{"formula": "W3Te2S4", "sg": "Fmm2", "xc": "r2SCAN+rVV10", "volume of the unit cell [Å³]": 756.4, "number of formula units Z": 4}